| compound | symmetry | method | result |
|---|---|---|---|
| C8H18N2NiP2S2 | P21/c | r²SCAN+rVV10 | nearest-neighbour bond length d(H–C) 1.09 Å; nearest-neighbour bond length d(N–C) 1.18 Å; nearest-neighbour bond length d(C–S) 1.62 Å; nearest-neighbour bond length d(C–P) 1.81 Å; nearest-neighbour bond length d(N–Ni) 1.81 Å |
| In₈CuSc₂ | #123 | r²SCAN | nearest-neighbour bond length d(Cu–In) 2.73 Å; smallest indium–indium separation d_min 3.01 Å; nearest-neighbour bond length d(Sc–In) 3.15 Å |